{"compound": "triclinic WCuO₄", "method": "vdW-DF-cx", "remark": "in its own antiferromagnetic order", "total spin moment [μB/formula unit]": 0.00}